Simulation summary

compound; space group; theory; result
SrCaSn6; P4/mmm; DFT-r2SCAN; "absorption cross section per unit volume of a small sphere in water from 400 to 700 nm 8.9 μm²/μm³; absorption cross section per unit volume of a small sphere in water from 700 to 1350 nm 1.8 μm²/μm³"
CsZn₂ScBr₈; R-3, No. 148; r2SCAN+rVV10; atomic volume 30.3 Å³/atom